Compound & Symmetry & Method & Energy relative to the I-4 order [meV/atom] \\
\hline
InGa$_{2}$AlSb$_{4}$ & Aem2 & optPBE-vdW & 1.488 \\